r2SCAN run on Al2Mg3La [Immm] finished: optical absorption per unit volume of a small spherical particle in water between 400 and 700 nm = 13 μm²/μm³, optical absorption per unit volume of a small spherical particle in water between 700 and 1350 nm = 3.4 μm²/μm³
PBEsol run on AlZnSm2 [P4/mmm], cell parameters taken from Sm2ZnIn finished: lowest zone-center optical phonon frequency (negative if imaginary) = 74.79 cm^-1
HSE06 run on a-Si40N40O20, Vac_N defect, avg. over sites (remark: this method failed its lab check in oxides; a learned potential made the glass) finished: ε(+/0) − E_v = 2.69 eV, E_c − ε(+/0) = 2.00 eV, ε(0/-) − E_v = 3.04 eV, E_c − ε(0/-) = 1.65 eV, ε(+/-) − E_v = 2.86 eV, E_c − ε(+/-) = 1.82 eV
HSE06 + spin-orbit coupling run on AgInTeS [Cc], holes finished: peak thermoelectric power factor per relaxation time at 300 K for a thermopower magnitude of 100 μV/K or more = 5.0 ×10¹⁰ W/(m K² s)
HSE06 run on AlAgSbS4 [Imma] finished: computed band-gap energy = 0.0 eV
r²SCAN+rVV10 run on Pb5BaBr12 [C2/m] finished: V_zz at the Ba nucleus = 4.79 ×10²¹ V/m², EFG asymmetry (Ba) = 0.01, magnitude of the Ba quadrupole coupling constant = 27.3 MHz, highest nuclear quadrupole resonance frequency of barium = 13.7 MHz
r2SCAN run on Nb5Ge3B [P6_3/mcm] finished: electron-phonon interaction constant λ_el-ph = 0.54, Σλ_ν/λ for the three lowest phonon branches (ν = 1–3) = 7 %, superconducting transition temperature = 2.4 K, anisotropic T_c = 2.5 K, superconducting transition temperature from the McMillan formula = 2.7 K, superconducting transition temperature from the Allen–Dynes formula = 2.7 K
r²SCAN+rVV10 run on BaSrCuGa [R3m] finished: volume = 35 Å^3/atom
r²SCAN + spin-orbit coupling run on Ba2MgSnSe5 [Cmc21] finished: magnitude of the valence-band spin splitting = 0.00 meV, α (VB spin splitting) = 0.05 eV Å, energy separation of the spin-split conduction bands = 0.00 meV, CB spin-splitting coefficient α = 0.10 eV Å
r2SCAN run on SiAsN3 [P2_1] finished: incompressibility = 118 GPa
DD-RSH-CAM run on NiAs-type MgTe [P63/mmc], Te vacancy (remark: further charges may be stable) finished: ε(2+/+) − E_v = 1.54 eV, E_c − ε(2+/+) = 0.13 eV
r²SCAN+U run on MoBe2CsF8 [R-3] finished: T_C = 0.56 K, mean-field ordering temperature = 0.99 K, Curie–Weiss temperature = 0.99 K, magnon energy bandwidth = 0.25 meV, spin wave stiffness parameter D_sw = 0.40 meV Å², A_exch = 0.00 pJ/m
r²SCAN+U and HSE06 run on CrZrNbO6 [P42nm] (remark: signs depend on the cell's orientation) finished: d15 = -3.9 pC/N, d31 = -1.1 pC/N, d33 = -0.1 pC/N
r2SCAN run on PrNi5 [P6/mmm], (10-10) surface, ending in Ni over 2 Ni finished: WF = 4.8 eV
PBEsol run on La5P4Sb [C2/m], ε_biax = +1% in the (001) plane finished: maximum first-shell bond length around antimony = 3.179 Å, strain perpendicular to the (001) plane = -0.711 %
PBEsol run on CdGdPtGe2 [I-4m2] finished: lowest zone-center optical phonon frequency (negative if imaginary) = 59.37 cm^-1
MS0 run on MoGe5N8 [Pmma], two solute atoms near each other (remark: doubtful: the moment doesn't fit the electron count, so bands are partly filled on this k-mesh) finished: total spin moment m_s of the cell = 1.333 μB, largest atomic spin magnetic moment = 0.568 μB
r²SCAN+rVV10 run on Sr6TeSe2S3 [C2/m], at T = 600 K finished: median mean free path of heat carriers = 21 nm, median v_g (heat carriers) = 2.3 km/s, median phonon lifetime (heat-carrying modes) = 8.6 ps
r²SCAN+rVV10 with HSE06 band edges run on AlMg2AgTe4 [I-42m], Vac_Mg defect, optimal growth conditions for forming the defect (remark: further charges may be stable) finished: defect formation energy E^f for a mid-gap Fermi level = 0.82 eV
r²SCAN with HSE06 band edges run on β-MgSO4, Vac_Mg defect, optimal growth conditions for forming the defect finished: E_form at the VBM (q = +2) = 3.18 eV, E_form at the VBM (q = +1) = 3.49 eV, E_form at the VBM (q = -1) = 4.43 eV, E_form at the VBM (q = -2) = 7.15 eV
r2SCAN run on RuPb2I6(0001) surface [P-31m] finished: E_vac − E_VBM = 5.1 eV
HSE06 + spin-orbit coupling run on PdZrSi [Pnma] finished: σ_a/τ (undoped, 300 K) = 20 ×10¹⁸ per Ω m s, σ_a/τ (undoped, 600 K) = 23 ×10¹⁸ per Ω m s, σ_a/τ (undoped, 900 K) = 26 ×10¹⁸ per Ω m s, intrinsic σ/τ along b at 300 K = 35 ×10¹⁸ per Ω m s, intrinsic σ/τ along b at 600 K = 39 ×10¹⁸ per Ω m s, intrinsic σ/τ along b at 900 K = 46 ×10¹⁸ per Ω m s
evGW0@r²SCAN run on MnK2Cl4Br2 [I4/mmm] finished: computed band-gap energy = 3.1 eV
r2SCAN run on VYbO4 [I4_1/amd], at T = 300 K finished: cutoff frequency for 50% of the phonon heat transport in 100 nm grains = 78 cm^-1, cutoff frequency for 90% of the phonon heat transport in 100 nm grains = 305 cm^-1
SOGGA run on LiNbO2 [P63/mmc], -1% biaxial strain in the (10-10) plane finished: static dielectric constant ε_0 = 14
r²SCAN+U run on NiTi0.25Mn0.75O3 [R-3], random alloy finished: E_mix = 8.5 meV per atom, interaction parameter Ω = 0.227 eV per shared site, spin magnetisation per atom = 0.05 μB per atom, calculated density = 5.51 g/cm³, V/V_Vegard − 1 = 0.0 %
r2SCAN run on Pd8V [I4/mmm] finished: second-order elastic constant C11 = 280 GPa, second-order elastic constant C12 = 104 GPa, second-order elastic constant C13 = 159 GPa, second-order elastic constant C33 = 228 GPa, second-order elastic constant C44 = 96.0 GPa, second-order elastic constant C66 = 37.8 GPa
r2SCAN run on CaO [P6_3/mmc], at T = 300 K finished: cutoff frequency for 50% of the phonon heat transport in 100 nm grains = 148 cm^-1, cutoff frequency for 90% of the phonon heat transport in 100 nm grains = 264 cm^-1
HSE06 run on C6O10N10F2 [P21/c] finished: N_v at 300 K = 2.1e+21 cm⁻³
PBEsol+DMFT at 600 K with a fixed double counting run on Ni5Ge [Cmme] finished: magnetic-ion contribution to the states at the poorer edge of the DMFT gap (0 if there is no gap or a wide band sets it) = 0.00 %
r²SCAN+rVV10 run on La2AsTe [P4/mmm] finished: number of electrons in occupied 5d states per La atom = 2.1, number of electrons in occupied 4f states per La atom = 0.2, occupied La 4f band centre relative to E_F = -2.11 eV, number of electrons in occupied 4s states per As atom = 1.5, occupied As 4s band centre relative to E_F = -10.41 eV, number of electrons in occupied 4p states per As atom = 3.9
r²SCAN+rVV10 run on RbNa2InBr6 [R3] finished: average volume of rubidium atoms by Bader partitioning = 28.8 Å³, average volume of sodium atoms by Bader partitioning = 9.8 Å³, average volume of indium atoms by Bader partitioning = 15.4 Å³, average volume of bromine atoms by Bader partitioning = 41.8 Å³